Calculated properties

Within r2SCAN with the coupling to phonons, Cd1 Cu1 Nb8 (space group P4mm) (spin-orbit: if heavy) is found to have an electronic heat capacity coefficient calculated with r2SCAN, after any correction for spin-orbit interaction of 39.43 mJ/(mol K²).
Ba2 O4 Ta1 (space group I4/mmm) was studied in Eliashberg theory (on r2SCAN's linear response, with PBEsol's spin-orbit correction), where its electronic heat capacity coefficient calculated with r2SCAN, after any correction for spin-orbit interaction equals 6.46 mJ/(mol K²), its anisotropic Eliashberg T_c (r2SCAN, with any spin-orbit correction) equals 0.3 K, its λ_e-ph equals 0.38, its T_c (isotropic Migdal–Eliashberg) equals 0.3 K, its intrinsic London penetration depth from r²SCAN, with any correction for spin-orbit coupling equals 73 nm and its ξ_clean (r²SCAN, incl. spin-orbit coupling correction, if any) equals 1732 nm.
Within r2SCAN with the coupling to phonons, Be6 Li1 (space group R-3) (spin-orbit: if heavy) is found to have an electronic heat capacity coefficient calculated with r2SCAN, after any correction for spin-orbit interaction of 3.54 mJ/(mol K²).
Within Eliashberg theory (on r2SCAN's linear response, with PBEsol's spin-orbit correction), Au5 Ba7 (space group C2/m) is found to have an electronic heat capacity coefficient calculated with r2SCAN, after any correction for spin-orbit interaction of 24.18 mJ/(mol K²), an anisotropic Eliashberg T_c (r2SCAN, with any spin-orbit correction) of 0.0 K, a r2SCAN e-ph coupling parameter λ (incl. SOC correction, if any) of 0.38, a superconducting critical temperature T_c (isotropic Migdal–Eliashberg, r2SCAN, with any spin–orbit coupling correction) of 0.0 K, a λ_ep⟨(ħω)²⟩ of 15.7 meV² and a logarithmic average phonon frequency ω_log in r2SCAN, including any spin-orbit correction of 5.1 meV.
Al6 La1 Rh1 (space group P4/mmm) was studied in r2SCAN with the coupling to phonons, where its electronic heat capacity coefficient calculated with r2SCAN, after any correction for spin-orbit interaction equals 6.95 mJ/(mol K²).
cubic Laves phase CuBe2 (spin-orbit: if heavy) was studied in r2SCAN with the coupling to phonons, where its electronic heat capacity coefficient calculated with r2SCAN, after any correction for spin-orbit interaction equals 1.15 mJ/(mol K²).
Sc2InS4 (space group Fd-3m) was studied in r2SCAN with the coupling to phonons, where its electronic heat capacity coefficient calculated with r2SCAN, after any correction for spin-orbit interaction equals 13.52 mJ/(mol K²).
Within r2SCAN with the coupling to phonons, B5 C1 Mg3 (space group P-6m2) (spin-orbit: if heavy) is found to have an electronic heat capacity coefficient calculated with r2SCAN, after any correction for spin-orbit interaction of 5.01 mJ/(mol K²).
Ir1 La1 Sr1 (space group P21/m) was studied in Eliashberg theory (on r2SCAN's linear response, with PBEsol's spin-orbit correction), where its electronic heat capacity coefficient calculated with r2SCAN, after any correction for spin-orbit interaction equals 3.98 mJ/(mol K²), its anisotropic Eliashberg T_c (r2SCAN, with any spin-orbit correction) equals 0.0 K, its λ_e-ph equals 0.289, its superconducting critical temperature T_c (isotropic Migdal–Eliashberg, r2SCAN, with any spin–orbit coupling correction) equals 0.0 K, its product λ⟨ω²⟩ of EPC constant and mean square phonon frequency in r2SCAN, with any SOC correction equals 23 meV² and its ω_log equals 6.9 meV.